First-principles data

At the r²SCAN+rVV10 level, triclinic C12H4I4O2S4 in P-1 shows a unit cell volume of 431.7 Å³ and a number of atoms in the cell of 26.
According to r²SCAN, orthorhombic KMnScS3 in Cmcm has a unit cell volume of 553.4 Å³, a number of atoms in the cell of 24 and a volume per atom of 23.06 Å³.
According to PBE, WO3 in P4/nmm has a unit-cell volume (Z = 2) of 114.6 Å³.
At the PET-MAD-S 1.6 (machine-learned potential) level, rhombohedral LuAlO3 in R3c shows a conventional cell volume (hexagonal axes, Z = 6) of 301.2 Å³ and a volume per atom of 10.04 Å³.
At the HSE06+D3(BJ) level, orthorhombic TeSe3O8 in Ama2 shows a unit cell volume of 704.4 Å³ and a number of atoms in the cell of 48.
According to MACE-MPA-0 (machine-learned potential), Ge3SSeTe in Cm has a unit cell volume (12 atoms) of 292.1 Å³.
According to PET-OMat-S (machine-learned potential), tetragonal TiCo3Al2 in P4/mmm has a unit-cell volume of 73.13 Å³ and a number of formula units Z of 1.
At the r²SCAN level, Y2InGa2N5 in I4mm shows a conventional cell volume (20 atoms) of 249.7 Å³.